{"formula": "InGaAl2N4", "sg": "#156", "xc": "rSCAN", "unit-cell volume (8 atoms) [Å³]": 95.40}
{"formula": "PbGe7", "sg": "#156", "xc": "LAK", "unit-cell volume (Z = 1) [Å³]": 213.4}
{"formula": "InGaF6", "sg": "#163", "xc": "r²SCAN", "unit-cell volume [Å³]": 201.4, "number of atoms in the cell": 16}
{"formula": "Nb3AsP2", "sg": "#44", "xc": "SevenNet-0 (machine-learned potential)", "unit-cell volume [Å³]": 405.4, "number of atoms in the cell": 24, "volume per atom [Å³]": 16.89}
{"formula": "MgSc2HfO6", "sg": "#187", "xc": "vdW-DF3-opt1", "unit-cell volume [Å³]": 119.9, "number of formula units Z": 1, "volume per atom [Å³]": 11.99}
{"formula": "NaSmP2S6", "sg": "#14", "xc": "r2SCANh", "unit-cell volume [Å³]": 890.0, "number of atoms in the cell": 40}
{"formula": "Sc5Ag4Tl", "sg": "P4/mmm", "xc": "HSE06", "unit-cell volume (10 atoms) [Å³]": 208.0, "volume per atom [Å³]": 20.80}
{"formula": "SnSi7C8", "sg": "#156", "xc": "PET-OMat-S (machine-learned potential)", "unit-cell volume [Å³]": 178.8, "number of atoms in the cell": 16}
{"formula": "Ba16AsO15", "sg": "#229", "xc": "r2SCAN0", "unit-cell volume [Å³]": 1411, "number of formula units Z": 2}
{"formula": "δ-AuSn", "sg": "P63/mmc", "xc": "SCAN", "unit-cell volume (Z = 2) [Å³]": 89.08}
{"formula": "Y3Rh2Au3", "sg": "P-62m", "xc": "r²SCAN", "unit-cell volume [Å³]": 165.4, "number of atoms in the cell": 8}
{"formula": "TaNb4N5", "sg": "#8", "xc": "PBEsol", "unit-cell volume (20 atoms) [Å³]": 212.9}
{"formula": "Y3Co", "sg": "#62", "xc": "r²SCAN", "unit-cell volume (16 atoms) [Å³]": 422.6}
{"formula": "MgHfZrPd", "sg": "#99", "xc": "PBEsol", "unit-cell volume [Å³]": 77.77, "number of atoms in the cell": 4}
{"formula": "Ge5H2I2", "sg": "#164", "xc": "r2SCAN+D4", "unit-cell volume [Å³]": 219.8, "number of atoms in the cell": 9, "volume per atom [Å³]": 24.42}
{"formula": "scandium monosulfide", "sg": "#194", "xc": "r²SCAN", "unit-cell volume [Å³]": 142.0, "number of atoms in the cell": 8, "volume per atom [Å³]": 17.75}
{"formula": "CaMgAu5", "sg": "I-4m2", "xc": "HSE06", "unit-cell volume [Å³]": 274.7, "number of atoms in the cell": 14, "volume per atom [Å³]": 19.62}
{"formula": "HfSi3C4", "sg": "#156", "xc": "MACE-MPA-0 (machine-learned potential)", "unit-cell volume (Z = 1) [Å³]": 96.15, "volume per atom [Å³]": 12.02}
{"formula": "Ni", "sg": "Fm-3m", "xc": "PBE", "unit-cell volume (4 atoms) [Å³]": 43.64, "volume per atom [Å³]": 10.91}
{"formula": "CuIn3P2S2", "sg": "P-4m2", "xc": "r²SCAN", "unit-cell volume [Å³]": 187.7, "number of formula units Z": 1, "volume per atom [Å³]": 23.46}
{"formula": "TiVS2", "sg": "P-3m1", "xc": "r²SCAN", "unit-cell volume [Å³]": 62.08, "number of formula units Z": 1, "volume per atom [Å³]": 15.52}
{"formula": "AgCuSi", "sg": "#187", "xc": "r2SCAN-L", "unit-cell volume [Å³]": 44.96, "number of formula units Z": 1}
{"formula": "Bi3O4Br", "sg": "P4/mmm", "xc": "SevenNet-0 (machine-learned potential)", "unit-cell volume (8 atoms) [Å³]": 150.6, "volume per atom [Å³]": 18.83}
{"formula": "TlPuO2(CO3)", "sg": "#194", "xc": "r2SCAN+U", "unit-cell volume (16 atoms) [Å³]": 240.2}
{"formula": "Pt2InAs", "sg": "#31", "xc": "PET-OMAD-S (machine-learned potential)", "unit-cell volume [Å³]": 141.9, "number of atoms in the cell": 8}
{"formula": "Cs4H4TeS3", "sg": "Cm", "xc": "HSE06", "unit-cell volume (Z = 2) [Å³]": 733.0}
{"formula": "Sr2TiGeO6", "sg": "Fm-3m", "xc": "MACE-MPA-0 (machine-learned potential)", "unit-cell volume (Z = 4) [Å³]": 470.4}
{"formula": "La4PtBr5", "sg": "P-1", "xc": "r2SCAN+rVV10", "unit-cell volume (20 atoms) [Å³]": 631.2}
{"formula": "Ti4Hg2TlC3", "sg": "#160", "xc": "r²SCAN", "unit-cell volume (hexagonal axes, 30 atoms) [Å³]": 451.2}
{"formula": "GdGaAl22Ge6O48", "sg": "P1", "xc": "r²SCAN", "unit-cell volume (Z = 1) [Å³]": 780.0, "volume per atom [Å³]": 10.00}
{"formula": "ZrMoO5", "sg": "I4mm", "xc": "PBEsol", "unit-cell volume [Å³]": 267.9, "number of formula units Z": 2}
{"formula": "Mg3Zn2S5", "sg": "#12", "xc": "MACE-MPA-0 (machine-learned potential)", "unit-cell volume [Å³]": 344.8, "number of formula units Z": 2}